With PET-MAD-S 1.6 (machine-learned potential), we obtain for osmium sesquisilicide (No. 60) a unit cell volume (40 atoms) of 562.6 Å³.

With PBEsol, we obtain for MgPb3 (No. 221) a unit cell volume (4 atoms) of 111.7 Å³ and a volume per atom of 27.93 Å³.

With r²SCAN, we obtain for SrThN4 (No. 12) a unit cell volume of 170.2 Å³ and a number of atoms in the cell of 12.

Calculations on CaMgGa2Al (I-4m2) with r²SCAN yield a unit cell volume (10 atoms) of 208.2 Å³.

With r²SCAN, we obtain for Ag6N2O6SeS (No. 146) a unit cell volume (hexagonal axes, 48 atoms) of 697.6 Å³ and a volume per atom of 14.53 Å³.

With r2SCAN+rVV10, we obtain for barium metavanadate (No. 21) a unit cell volume of 835.4 Å³ and a number of atoms in the cell of 54.

With PET-OMAD-S (machine-learned potential), we obtain for TaRuAs (No. 216) a unit cell volume (12 atoms) of 206.5 Å³.

With PBEsol, we obtain for Ge3SnSi2N8 (No. 6) a unit cell volume of 174.7 Å³ and a number of formula units Z of 1.

With HSEsol, we obtain for Ba2Ag2SO3 (No. 69) a unit cell volume of 595.6 Å³ and a number of formula units Z of 4.

With PBE, we obtain for HoCr2BP (No. 63) a unit cell volume (20 atoms) of 278.4 Å³ and a volume per atom of 13.92 Å³.

With r²SCAN, we obtain for Tm-123 (TmBCO) a unit cell volume of 169.9 Å³ and a number of atoms in the cell of 13.

With r²SCAN, we obtain for Rb2GeF2Cl4 (No. 12) a unit cell volume of 457.5 Å³ and a number of atoms in the cell of 18.

With PBE, we obtain for Na6BiSbO8 (No. 3) a unit cell volume (Z = 1) of 211.4 Å³.

Calculations on bracewellite (HCrO2) with r²SCAN yield a unit cell volume (16 atoms) of 130.3 Å³.

With r²SCAN, we obtain for high-pressure clinoenstatite (magnesium metasilicate) a unit cell volume (Z = 8) of 402.0 Å³.

With SevenNet-l3i5+D3(BJ) (machine-learned potential), we obtain for BaCa3O4 (No. 65) a unit cell volume of 252.2 Å³ and a number of formula units Z of 2.

Calculations on TiMoGe4 (Cmmm) with LAK yield a unit cell volume (Z = 2) of 190.4 Å³.

Calculations on Sc2Pd2LiAu (Amm2) with r2SCAN+SOC yield a unit cell volume (Z = 2) of 206.0 Å³.

With PBE, we obtain for rubidium germanium chloride (No. 11) a unit cell volume of 344.5 Å³, a number of formula units Z of 2 and a volume per atom of 34.45 Å³.

Calculations on Tl3Cu2Br6 (I4/mmm) with r²SCAN yield a unit cell volume (Z = 2) of 664.2 Å³ and a volume per atom of 30.19 Å³.

Calculations on ZnFeO2 (No. 123) with MACE-MPA-0 (machine-learned potential) yield a unit cell volume of 42.47 Å³ and a number of formula units Z of 1.

With r²SCAN, we obtain for Dy6Ga3Sn7 (No. 174) a unit cell volume of 398.6 Å³ and a number of formula units Z of 1.

Calculations on Ba2SrIn3 (No. 65) with r²SCAN yield a unit cell volume of 886.6 Å³, a number of formula units Z of 4 and a volume per atom of 36.94 Å³.

With PET-OMat-S (machine-learned potential), we obtain for PbGe9 (No. 44) a unit cell volume of 513.7 Å³ and a number of formula units Z of 2.

With PW91, we obtain for AsGaAlSb3 (Imm2) a unit cell volume of 376.2 Å³ and a number of atoms in the cell of 12.

With PBEsol, we obtain for MgAsO3 (No. 148) a unit cell volume (hexagonal axes) of 316.8 Å³ and a number of atoms in the cell of 30.

Calculations on Be2Ge2PBi2As (No. 1) with HSE06 yield a unit cell volume of 181.3 Å³, a number of atoms in the cell of 8 and a volume per atom of 22.66 Å³.

Calculations on YSc2Hf3C5N (No. 1) with PBEsol yield a unit cell volume of 151.8 Å³, a number of formula units Z of 1 and a volume per atom of 12.65 Å³.

Calculations on KSrCaBiO5 (Imm2) with MACE-MPA-0 (machine-learned potential) yield a unit cell volume of 305.5 Å³ and a number of atoms in the cell of 18.

Calculations on AuCu2AsSeS3 (No. 8) with PET-OMat-S (machine-learned potential) yield a unit cell volume of 333.6 Å³ and a number of formula units Z of 2.

With r²SCAN, we obtain for Zr3HfN4 (No. 65) a unit cell volume of 191.2 Å³, a number of formula units Z of 2 and a volume per atom of 11.95 Å³.

With r2SCAN+rVV10, we obtain for CsPbSb (Imm2) a unit cell volume of 489.2 Å³ and a number of atoms in the cell of 12.